Calculated properties

r2SCAN shifted to the HSE06 gap gives cubic barium disilicide a long-wavelength limit of the optical refractive index n∞ of 4.66, an optical dielectric constant of 21.7, a n at 589 nm of 5.32, a lowest photon energy with direct absorption coefficient α_dir ≥ 1 μm⁻¹ of 0.48 eV, a computed blueshift of the absorption onset from the bandgap of 0.11 eV and a lowest photon energy with direct absorption coefficient α_dir ≥ 10 μm⁻¹ of 1.34 eV.

r2SCAN+U shifted to the HSE06 gap gives CoYSr2O6 [#139] a long-wavelength limit of the optical refractive index n∞ of 2.51, an optical dielectric constant of 6.30, a n at 589 nm of 3.10, a static electronic birefringence of 0.089, a 589 nm birefringence of 0.378 and a lowest photon energy with direct absorption coefficient α_dir ≥ 1 μm⁻¹ of 2.05 eV.

r2SCAN+U+rVV10 shifted to the HSE06 gap gives Tl2FeBr2F2 [C2/m] a long-wavelength limit of the optical refractive index n∞ of 2.07, an optical dielectric constant of 4.28, a n at 589 nm of 2.15, a static electronic birefringence of 0.065, a 589 nm birefringence of 0.080 and an Abbe number Vd of 19.

r2SCAN shifted to the HSE06 gap predicts that CsK2LaV2O8 [P21/m] has a long-wavelength limit of the optical refractive index n∞ of 1.86, an optical dielectric constant of 3.47, a n at 589 nm of 1.90, a static electronic birefringence of 0.023, a 589 nm birefringence of 0.024 and an Abbe number Vd of 32.

r2SCAN+rVV10 shifted to the HSE06 gap gives C5H8BF3N2 [#11] a long-wavelength limit of the optical refractive index n∞ of 1.58, an optical dielectric constant of 2.51, a n at 589 nm of 1.60, a static electronic birefringence of 0.189, a 589 nm birefringence of 0.204 and an Abbe number Vd of 44.

r2SCAN+rVV10 shifted to the HSE06 gap gives C32H22F2N6NiS4 [#2] a long-wavelength limit of the optical refractive index n∞ of 1.89, an optical dielectric constant of 3.59, a n at 589 nm of 1.99, a static electronic birefringence of 0.357, a 589 nm birefringence of 0.449 and a lowest photon energy with direct absorption coefficient α_dir ≥ 1 μm⁻¹ of 2.72 eV.

r2SCAN+U shifted to the HSE06 gap gives RbFeF4 (rubidium tetrafluoroferrate(III)) [#59] a long-wavelength limit of the optical refractive index n∞ of 1.52, an optical dielectric constant of 2.32, a n at 589 nm of 1.54, a static electronic birefringence of 0.038, a 589 nm birefringence of 0.041 and an Abbe number Vd of 43.

r2SCAN+rVV10 shifted to the HSE06 gap gives Tl3Ca2PaSe6 [C2/m] a long-wavelength limit of the optical refractive index n∞ of 2.63, an optical dielectric constant of 6.90, a n at 589 nm of 2.86, a static electronic birefringence of 0.139, a 589 nm birefringence of 0.179 and a lowest photon energy with direct absorption coefficient α_dir ≥ 1 μm⁻¹ of 2.69 eV.